Computed values

NaAg2Mg2Ga3S8 (space group No. 7) by derived from HSE06, and from the study of doping limits (r2SCAN, against HSE06's band edges) => Fermi energy range ΔEF between the two doping limits 1.31 eV